First-principles data

formula  space group  method  result
Ba₂Fe₃B₅  #5  r2SCAN meta-GGA  energy above the convex hull 325 meV atom⁻¹; energy of cohesion 4.89 eV/atom; DOS at the Fermi level 0.41 per eV per atom; Sommerfeld parameter γ from the bare DOS at EF 9.6 mJ/(mol K²); mass density 5.81 g/cm³
Ra2LaPtO6  Fm-3m  r2SCAN meta-GGA  energy above the convex hull 0.0 meV atom⁻¹; energy of cohesion 5.33 eV/atom; DOS at the Fermi level 0.56 per eV per atom; Sommerfeld parameter γ from the bare DOS at EF 13.3 mJ/(mol K²); mass density 9.02 g/cm³; formation energy E_f calculated with spin–orbit coupling (SOC) -2.392 eV/atom
Sc₂PtAg  #123  r2SCAN meta-GGA  energy above the convex hull 28 meV atom⁻¹; energy of cohesion 4.96 eV/atom; DOS at the Fermi level 0.65 per eV per atom; Sommerfeld parameter γ from the bare DOS at EF 6.16 mJ/(mol K²); mass density 8.68 g/cm³; formation energy E_f calculated with spin–orbit coupling (SOC) -0.796 eV/atom
Cu₃AgZn₂  #12  r2SCAN meta-GGA  energy above the convex hull 50 meV atom⁻¹; energy of cohesion 2.95 eV/atom; DOS at the Fermi level 0.25 per eV per atom; Sommerfeld parameter γ from the bare DOS at EF 3.54 mJ/(mol K²); mass density 9.01 g/cm³
Mn₂Ni₉Sn  #123  r2SCAN meta-GGA  energy above the convex hull 15 meV atom⁻¹; energy of cohesion 4.46 eV/atom; DOS at the Fermi level 0.52 per eV per atom; Sommerfeld parameter γ from the bare DOS at EF 14.9 mJ/(mol K²); mass density 8.98 g/cm³; formation energy E_f calculated with spin–orbit coupling (SOC) -0.164 eV/atom
Dy₅Mn₂O₁₂  #12  r²SCAN+U  energy above the convex hull 6 meV atom⁻¹; DOS at the Fermi level 0.37 per eV per atom; Sommerfeld parameter γ from the bare DOS at EF 16.7 mJ/(mol K²); mass density 7.75 g/cm³; M_tot (excl. 4f) 5 μB per formula unit
CuAu₆Zn₂  #12  r2SCAN meta-GGA  energy above the convex hull 11 meV atom⁻¹; energy of cohesion 3.17 eV/atom; DOS at the Fermi level 0.24 per eV per atom; Sommerfeld parameter γ from the bare DOS at EF 5.04 mJ/(mol K²); mass density 15.74 g/cm³; formation energy E_f calculated with spin–orbit coupling (SOC) -0.137 eV/atom
Ti₅Rh₄Ga  #123  r2SCAN meta-GGA  energy above the convex hull 81 meV atom⁻¹; energy of cohesion 5.50 eV/atom; DOS at the Fermi level 1.05 per eV per atom; Sommerfeld parameter γ from the bare DOS at EF 24.7 mJ/(mol K²); mass density 8.02 g/cm³
SrRu₂Al₉  #191  r2SCAN meta-GGA  energy above the convex hull 50 meV atom⁻¹; energy of cohesion 4.34 eV/atom; DOS at the Fermi level 0.35 per eV per atom; Sommerfeld parameter γ from the bare DOS at EF 10.0 mJ/(mol K²); mass density 3.90 g/cm³
ZrCu₄Zn  #216  r2SCAN meta-GGA  energy above the convex hull 0.0 meV atom⁻¹; energy of cohesion 3.97 eV/atom; DOS at the Fermi level 0.18 per eV per atom; Sommerfeld parameter γ from the bare DOS at EF 2.52 mJ/(mol K²); mass density 8.39 g/cm³
Cr2RhPt  Pmm2  r2SCAN meta-GGA  energy above the convex hull 34 meV atom⁻¹; energy of cohesion 4.80 eV/atom; DOS at the Fermi level 0.74 per eV per atom; Sommerfeld parameter γ from the bare DOS at EF 6.96 mJ/(mol K²); mass density 11.95 g/cm³; formation energy E_f calculated with spin–orbit coupling (SOC) -0.275 eV/atom
NpTi4S8  R-3m  r2SCAN meta-GGA  energy above the convex hull 7 meV atom⁻¹; energy of cohesion 5.30 eV/atom; DOS at the Fermi level 0.41 per eV per atom; Sommerfeld parameter γ from the bare DOS at EF 12.5 mJ/(mol K²); mass density 4.21 g/cm³; formation energy E_f calculated with spin–orbit coupling (SOC) -1.705 eV/atom
ZrRh2Ag  P4/mmm  r2SCAN meta-GGA  energy above the convex hull 84 meV atom⁻¹; energy of cohesion 5.39 eV/atom; DOS at the Fermi level 0.78 per eV per atom; Sommerfeld parameter γ from the bare DOS at EF 7.40 mJ/(mol K²); mass density 10.53 g/cm³
WRuP  Pnma  r2SCAN meta-GGA  energy above the convex hull 58 meV atom⁻¹; energy of cohesion 6.25 eV/atom; DOS at the Fermi level 0.71 per eV per atom; Sommerfeld parameter γ from the bare DOS at EF 4.98 mJ/(mol K²); mass density 13.02 g/cm³; formation energy E_f calculated with spin–orbit coupling (SOC) -0.345 eV/atom
Ni₃Cu₂Al₂  #12  r2SCAN meta-GGA  energy above the convex hull 94 meV atom⁻¹; energy of cohesion 4.46 eV/atom; DOS at the Fermi level 0.49 per eV per atom; Sommerfeld parameter γ from the bare DOS at EF 8.05 mJ/(mol K²); mass density 7.32 g/cm³
Heusler ScPd₂Pb  -  r2SCAN meta-GGA  energy above the convex hull 9 meV atom⁻¹; energy of cohesion 4.46 eV/atom; DOS at the Fermi level 0.44 per eV per atom; Sommerfeld parameter γ from the bare DOS at EF 4.16 mJ/(mol K²); mass density 10.56 g/cm³; formation energy E_f calculated with spin–orbit coupling (SOC) -0.680 eV/atom
NiSc6S4  Cmcm  r2SCAN meta-GGA  energy above the convex hull 3 meV atom⁻¹; energy of cohesion 5.33 eV/atom; DOS at the Fermi level 0.46 per eV per atom; Sommerfeld parameter γ from the bare DOS at EF 11.9 mJ/(mol K²); mass density 3.76 g/cm³
Mg₃Au₁₃  #99  r2SCAN meta-GGA  energy above the convex hull 6 meV atom⁻¹; energy of cohesion 3.41 eV/atom; DOS at the Fermi level 0.25 per eV per atom; Sommerfeld parameter γ from the bare DOS at EF 9.4 mJ/(mol K²); mass density 15.77 g/cm³; formation energy E_f calculated with spin–orbit coupling (SOC) -0.313 eV/atom
Pd₇SnSb₂  #139  r2SCAN meta-GGA  energy above the convex hull 30 meV atom⁻¹; energy of cohesion 4.15 eV/atom; DOS at the Fermi level 0.27 per eV per atom; Sommerfeld parameter γ from the bare DOS at EF 6.4 mJ/(mol K²); mass density 10.25 g/cm³; formation energy E_f calculated with spin–orbit coupling (SOC) -0.436 eV/atom
La₁₀Ge₃Bi₃  #189  r2SCAN meta-GGA  energy above the convex hull 72 meV atom⁻¹; energy of cohesion 4.49 eV/atom; DOS at the Fermi level 0.65 per eV per atom; Sommerfeld parameter γ from the bare DOS at EF 24.3 mJ/(mol K²); mass density 7.08 g/cm³; formation energy E_f calculated with spin–orbit coupling (SOC) -0.873 eV/atom
Cr₃Se₈  #148  r2SCAN meta-GGA  energy above the convex hull 31 meV atom⁻¹; energy of cohesion 3.33 eV/atom; DOS at the Fermi level 0.03 per eV per atom; Sommerfeld parameter γ from the bare DOS at EF 0.7 mJ/(mol K²); mass density 5.68 g/cm³
Ca₄YIn₅  #123  r2SCAN meta-GGA  energy above the convex hull 7 meV atom⁻¹; energy of cohesion 3.03 eV/atom; DOS at the Fermi level 0.43 per eV per atom; Sommerfeld parameter γ from the bare DOS at EF 10.2 mJ/(mol K²); mass density 4.90 g/cm³
PtAu2Sn4  C2/m  r2SCAN meta-GGA  energy above the convex hull 58 meV atom⁻¹; energy of cohesion 3.86 eV/atom; DOS at the Fermi level 0.40 per eV per atom; Sommerfeld parameter γ from the bare DOS at EF 6.65 mJ/(mol K²); mass density 10.94 g/cm³; formation energy E_f calculated with spin–orbit coupling (SOC) -0.205 eV/atom
HgBiAs  #156  r²SCAN+rVV10  energy above the convex hull 84 meV atom⁻¹; energy of cohesion 2.06 eV/atom; DOS at the Fermi level 0.27 per eV per atom; Sommerfeld parameter γ from the bare DOS at EF 1.89 mJ/(mol K²); mass density 9.79 g/cm³; formation energy E_f calculated with spin–orbit coupling (SOC) 0.086 eV/atom
Y3Ag4Ge2Si2  Immm  r2SCAN meta-GGA  energy above the convex hull 23 meV atom⁻¹; energy of cohesion 4.28 eV/atom; DOS at the Fermi level 0.20 per eV per atom; Sommerfeld parameter γ from the bare DOS at EF 5.2 mJ/(mol K²); mass density 6.93 g/cm³
TiRhIr₄  #65  r2SCAN meta-GGA  energy above the convex hull 57 meV atom⁻¹; energy of cohesion 6.91 eV/atom; DOS at the Fermi level 0.87 per eV per atom; Sommerfeld parameter γ from the bare DOS at EF 12.24 mJ/(mol K²); mass density 17.9 g/cm³; formation energy E_f calculated with spin–orbit coupling (SOC) -0.477 eV/atom
V₂AuC  #194  r2SCAN meta-GGA  energy above the convex hull 8 meV atom⁻¹; energy of cohesion 5.54 eV/atom; DOS at the Fermi level 0.51 per eV per atom; Sommerfeld parameter γ from the bare DOS at EF 4.84 mJ/(mol K²); mass density 10.44 g/cm³; formation energy E_f calculated with spin–orbit coupling (SOC) -0.459 eV/atom
Na3Nd2PaTe6  C2/m  r²SCAN+rVV10  energy above the convex hull 15 meV atom⁻¹; DOS at the Fermi level 0.51 per eV per atom; Sommerfeld parameter γ from the bare DOS at EF 14.5 mJ/(mol K²); mass density 5.79 g/cm³; M_tot (excl. 4f) 1.77 μB per formula unit; formation energy E_f calculated with spin–orbit coupling (SOC) -1.372 eV/atom
AgAu₇  #225  r2SCAN meta-GGA  energy above the convex hull 1 meV atom⁻¹; energy of cohesion 3.38 eV/atom; DOS at the Fermi level 0.26 per eV per atom; Sommerfeld parameter γ from the bare DOS at EF 4.80 mJ/(mol K²); mass density 17.65 g/cm³; formation energy E_f calculated with spin–orbit coupling (SOC) -0.028 eV/atom
PtTe2Br  C2/m  r²SCAN+rVV10  energy above the convex hull 7 meV atom⁻¹; energy of cohesion 3.59 eV/atom; DOS at the Fermi level 0.03 per eV per atom; Sommerfeld parameter γ from the bare DOS at EF 0.28 mJ/(mol K²); mass density 7.98 g/cm³; formation energy E_f calculated with spin–orbit coupling (SOC) -0.417 eV/atom
Rh₂ZrTe₃  #11  r²SCAN+rVV10  energy above the convex hull 115 meV atom⁻¹; energy of cohesion 4.80 eV/atom; DOS at the Fermi level 0.68 per eV per atom; Sommerfeld parameter γ from the bare DOS at EF 9.66 mJ/(mol K²); mass density 7.63 g/cm³; formation energy E_f calculated with spin–orbit coupling (SOC) -0.604 eV/atom
Sc₃Te₄  #12  r²SCAN+rVV10  energy above the convex hull 5 meV atom⁻¹; energy of cohesion 4.69 eV/atom; DOS at the Fermi level 0.33 per eV per atom; Sommerfeld parameter γ from the bare DOS at EF 5.46 mJ/(mol K²); mass density 5.37 g/cm³; formation energy E_f calculated with spin–orbit coupling (SOC) -1.440 eV/atom